First-principles data

## NdScNpO6 (space group P-31c, #163)
DFT (r2SCAN) results
sizes of spin moments without 4f moments (with spin-orbit coupling, Np): 0.96 μB
net spin moment without 4f moments (with spin-orbit coupling): 0.94 μB per formula unit